Computed values

At the r2SCAN+rVV10 level, CuC10N4H4S4Cl2 (space group P-1) shows an average on-site plus induced spin moment μ_s per Cu of 1 Bohr magnetons.

According to r2SCAN meta-GGA, Mo2Co3Si (space group P63/mmc) has an average on-site plus induced spin moment μ_s per Co of 0.73 Bohr magnetons.

At the r2SCAN+rVV10 level, Al1 In1 Mn1 Te4 (space group I-4) shows an average on-site plus induced spin moment μ_s per Mn of 5 Bohr magnetons.

At the r2SCAN meta-GGA level, CuRu2O6 (space group P42/mnm) shows an average on-site plus induced spin moment μ_s per Cu of 0.62 Bohr magnetons and an average on-site plus induced spin moment μ_s per Ru of 0.82 Bohr magnetons.